Formula; Space group; Functional; Energy above the ground-state hull [meV atom⁻¹]; Atomization energy per atom [eV atom⁻¹]; D(E_F) [per eV per atom]; Band-structure Sommerfeld coefficient γ_band [mJ/(mol K²)]; Crystallographic density D_x [g/cm3]; E_form (SOC) [eV atom⁻¹]
Pt₂Ag₃Au; P3̄m1; DFT-r2SCAN; 14; 3.96; 0.35; 4.92; 15.37; -0.059